At the r²SCAN+rVV10 level, KCuP2Se5 (space group P21/c) shows a magnitude of the Cu quadrupole coupling constant of 9.17 MHz and a highest ν$_{NQR}$(Cu) of 5.19 MHz.